HSE12 predicts that Cr3Ga (Fm-3m) has a volume of the conventional unit cell of 241.7 Å³ and a number of formula units Z of 4. r²SCAN+D3(BJ) predicts that NbWS4 (Amm2) has a unit-cell volume of 225.1 Å³ and a number of formula units Z of 2. r²SCAN+D3(BJ)+SOC predicts that BaMg4Sr (Imm2, orthorhombic) has a cell volume of 405.4 Å³ and a number of formula units Z of 2. DFT-r2SCAN gives CLaNi4 (P6/mmm, hexagonal) a unit cell volume of 152.2 Å³ and a number of atoms in the cell of 12. SOGGA predicts that CoGa3 (P42/mnm) has a cell volume V of 239.2 Å³, a number of formula units Z of 4 and a volume per atom of 14.95 Å³. DFT-PBEsol gives TaMnRh6 (P4/mmm) a unit cell volume (8 atoms) of 110.3 Å³ and a volume per atom of 13.79 Å³. DFT-r2SCAN gives ε1-copper germanide a unit cell volume of 99.09 Å³ and a number of atoms in the cell of 8. MACE-MPA-0 (machine-learned potential) predicts that CdSc2Zr2 (I4/mmm, tetragonal) has a cell volume of 230.3 Å³ and a number of atoms in the cell of 10.